Simulation summary

AlLiO2 (P6_3mc, No. 186); r2SCAN meta-GGA; calculated density 3.38 g/cm3; cohesive energy (E_coh) 5.64 eV/atom; vs observed: AlLiO2 (phase not stated): density 2.55 g/cm³
Bi4ThTe (P4/nmm, No. 129); vdW-DF-cx; calculated density 10.18 g/cm3; electronic density of states at the Fermi level N(E_F) 0.51 per eV per atom
PdN2H4 (Immm, No. 71); optB86b-vdW; calculated density 3.80 g/cm3; energy relative to competing phases 107 meV per atom
La4CdPb (P-6m2); r2SCAN meta-GGA; calculated density 7.30 g/cm3; cohesive energy (E_coh) 3.71 eV/atom; electronic density of states at the Fermi level N(E_F) 0.56 per eV per atom
KRuWO6 (F-43m); r2SCAN meta-GGA; calculated density 6.19 g/cm3; cohesive energy (E_coh) 5.35 eV/atom; electronic density of states at the Fermi level N(E_F) 0.101 per eV per atom
ScCe2B6C3 (P6/mmm, No. 191); r2SCAN meta-GGA; calculated density 5.35 g/cm3; energy relative to competing phases -17 meV per atom; cohesive energy (E_coh) 6.65 eV/atom; electronic density of states at the Fermi level N(E_F) 0.42 per eV per atom
GaI3 (I222, No. 23); r²SCAN+D4; calculated density 4.44 g/cm3; energy relative to competing phases 15 meV per atom; vs observed: GaI3 (monoclinic, P21/c): density 4.5 g/cm³ (298 K)
Ce3GeSi5 (P-62m, No. 189); GGA-PBE; calculated density 5.80 g/cm3; energy relative to competing phases 18 meV per atom; cohesive energy (E_coh) 5.04 eV/atom; electronic density of states at the Fermi level N(E_F) 1.06 per eV per atom
VTaCaO6 (Cm, No. 8); r²SCAN+rVV10; calculated density 5.31 g/cm3; energy relative to competing phases 41 meV per atom; cohesive energy (E_coh) 6.67 eV/atom
CrRb3I5Cl (Pm, No. 6); r²SCAN+rVV10; calculated density 4.05 g/cm3; energy relative to competing phases 62 meV per atom; cohesive energy (E_coh) 2.84 eV/atom
Cr2NaF6 (P1, No. 1); r²SCAN+U; calculated density 3.42 g/cm3; energy relative to competing phases 38 meV per atom
TaPt2 (Immm); r2SCAN meta-GGA; calculated density 20.01 g/cm3; energy relative to competing phases 17 meV per atom; cohesive energy (E_coh) 7.24 eV/atom; electronic density of states at the Fermi level N(E_F) 0.50 per eV per atom
Ga3Al (Pmn21); r2SCAN meta-GGA; calculated density 5.08 g/cm3; energy relative to competing phases 25 meV per atom; cohesive energy (E_coh) 3.00 eV/atom; electronic density of states at the Fermi level N(E_F) 0.12 per eV per atom
SnPd2Gd2 (P4/mbm, No. 127); r2SCAN meta-GGA; calculated density 9.59 g/cm3; energy relative to competing phases -13 meV per atom; cohesive energy (E_coh) 4.82 eV/atom; electronic density of states at the Fermi level N(E_F) 0.49 per eV per atom
MgHgC2O6 (R-3, No. 148); r2SCAN meta-GGA; calculated density 5.38 g/cm3; energy relative to competing phases -10 meV per atom; cohesive energy (E_coh) 5.07 eV/atom
LuOCl (R-3m, No. 166); r2SCAN meta-GGA; calculated density 6.59 g/cm3; energy relative to competing phases -97 meV per atom; cohesive energy (E_coh) 6.17 eV/atom